First-principles data

Rb2BiWO4(PO4) in Ibca was studied in r2SCAN shifted to the HSE06 gap, where its direct absorption onset at α = 1 μm⁻¹ equals 5.47 eV, its theoretical onset energy in excess of the band gap Eg equals 0.18 eV, its direct absorption onset at α = 10 μm⁻¹ equals 5.62 eV, its direct-transition absorption coefficient α(589 nm) equals 0.00 per μm and its η_max of an ideal 0.5 μm thick solar cell (direct transitions only) equals 0.0 %.
Within MACE-MPA-0 (machine-learned potential), Ta6O (tantalum oxide) in C2/m, No. 12 (under 15 GPa pressure) is found to have a frequency of the lowest Γ-point optical mode (negative values denote imaginary frequencies) of 93.54 1/cm.
LiFe2Cl6 (lithium iron chloride) in C2, No. 5 was studied in r2SCAN+U+rVV10, where its max. atomic-sphere spin moment ms equals 3.88 μB, its splitting between spin-up and spin-down bands averaged over the top 1 eV of filled states equals 0.017 eV, its splitting between spin-up and spin-down bands averaged over the bottom 1 eV of empty states equals 0.005 eV and its ΔE (lowest non-altermagnetic order minus lowest altermagnetic order) equals 0.1 meV per magnetic atom.
Within r2SCAN meta-GGA, the Ta-Ni-Al compound TaNi4Al3 in R-3m, No. 166 is found to have an imaginary part of the dielectric constant at a wavelength of 633 nm of 16.
A neutral Rh-on-Co antisite defect (next to 11 Co and 1 Rh) in Rh-Co compound RhCo8 in I4/mmm, No. 139 (27-atom supercell, Rh-rich conditions) was studied in HSE06 hybrid DFT (remark: doubtful: it includes the strain energy of another functional's geometry), where its formation enthalpy equals 0.14 eV.
Within HSE06 hybrid DFT, Th2C2S in C2/c, No. 15 is found to have a theoretical band gap in the presence of spin-orbit coupling of 0.00 eV.
Within r2SCAN+SOC, LaAgO3 (lanthanum silver oxide) in Pbcm, No. 57 (remark: The undoped crystal's own electrons and holes change the coefficient by 10 μV/K or more up to 10¹⁸ per cm³ at 900 K, and the second set's often at heavier doping and lower temperature too. Those values hang on the gap, and on giving electrons and holes the same relaxation time. r2SCAN usually makes a gap too narrow) is found to have a number density of carriers of each sign without doping at 900 K of 9.8e+16 cm⁻³.
Within r2SCAN meta-GGA, the La-Hf-Rh compound LaHfRh in P4/nmm, No. 129 is found to have an imaginary part of the interband dielectric function at 0.5 eV of 36, an imaginary part of the interband dielectric function at 0.75 eV of 19, an imaginary part of the interband dielectric function at 1 eV of 14, an imaginary part of the interband dielectric function at 1.25 eV of 17, an imaginary part of the interband dielectric function at 1.5 eV of 21 and an imaginary part of the interband dielectric function at 2 eV of 17.
Zr4NbC3N2 in R-3m, No. 166 was studied in DFT (PBEsol), where its E_form equals -1.33 eV atom⁻¹.
As on Sn's site in chalcopyrite BeSnAs2 in I-42d (in the growth that favours it most) was studied in r2SCAN with HSE06 band edges, where its formation energy ΔEf with the Fermi level at the center of the bandgap equals 0.93 eV.
Within r2SCAN+rVV10, CaAt2 in P-3m1 is found to have a crystallographic density Dx of 5.92 g/cm³.
Ti8C5 in R-3m was studied in r2SCAN meta-GGA, where its E_form equals -0.85 eV atom⁻¹.
the Ir-Pd-Al compound Ir2PdAl3 in P4/mmm, No. 123 was studied in r2SCAN meta-GGA, where its density of states at the Fermi level with spin-orbit coupling equals 0.17 per eV per atom.
TbHoZn2As2O2 in P4mm was studied in r2SCAN meta-GGA, where its energy separation to the next conduction band equals 0.06 eV, its hole mass equals 0.40 m_0, its hole DOS mass mdh equals 2.7 m_0 and its NV (300 K) equals 1.1e+20 cm⁻³.
Within r2SCAN+rVV10, La6Te3SeS2 in C2/m, No. 12 is found to have a C46 of 27.0 GPa.
Within HSE06 hybrid DFT, Zn2As (zinc arsenide) in P4/nmm, No. 129 (remark: doubtful: it includes the strain energy of another functional's geometry) is found to have an E_form of 0.07 eV atom⁻¹.
Within DFT (PBEsol), lithium gallium telluride in P3m1, No. 156 (at the lattice parameters of LiAlTe2) is found to have a near-Fermi-level density of states (DOS, window half-width ≈ 0.2 eV) of 0.251 states/eV per atom and a mean carrier speed at the Fermi energy of 4.017 10⁵ m/s.
BaSrCa2Se4 (barium strontium calcium selenide) in P2/m, No. 10 was studied in r2SCAN+rVV10 and r2SCAN, where its strongest IR peak position equals 137 1/cm, its intensity of the strongest IR band equals 413 km/mol, its infrared intensity sum equals 1980 km/mol and its highest LO frequency of the IR-active modes equals 249 1/cm.
Within DFT (PBEsol), an Ag-for-Cu substitution (7-fold site) in Sc-Cu-Zn compound Sc3Cu7Zn2 in R-3m, No. 166 (14.3% Ag substitution) is found to have a near-Fermi-level density of states (DOS, window half-width ≈ 0.4 eV) of 0.693 states/eV per atom.
Cd5S4Te in R3m, No. 160 was studied in r2SCAN meta-GGA, where its frequency of the lowest Γ-point optical mode (negative values denote imaginary frequencies) equals 22.57 1/cm.
Rh3Ir in P4/mmm was studied in r2SCAN meta-GGA, where its density of states at the Fermi level with spin-orbit coupling equals 1.14 per eV per atom and its cohesive energy with SOC equals 5.56 eV atom⁻¹.
Within r2SCAN+rVV10, C15H16AgN3O3S in P-1, No. 2 is found to have a 4d-projected electron count per Ag site in the occupied bands of 9.9, an occupied Ag 4d band centre relative to the VBM of -2.51 eV, a 2p-projected electron count per C site in the occupied bands of 2.7, an occupied C 2p band centre relative to the VBM of -5.47 eV, a 2p-projected electron count per O site in the occupied bands of 4.7 and an occupied O 2p band centre relative to the VBM of -3.71 eV.
A F-for-S substitution in Cu2ZnSiSe2S2 in C2, No. 5 was studied in DD-RSH-CAM, where its (-1/+1) thermodynamic transition level above the valence band edge equals 1.94 eV and its (-1/+1) thermodynamic transition level below the conduction band edge equals 0.68 eV.
The (110) surface of SnS2 in I-42d (10.1 Å film) was studied in optB88-vdW, where its conduction band minimum below the vacuum level equals 5.14 eV. As measured, SnS2 (P-3m1) has a surface electron affinity of 4.16 eV (single crystal, 300 K, slight surface contamination, possible band bending, XPS and IPES).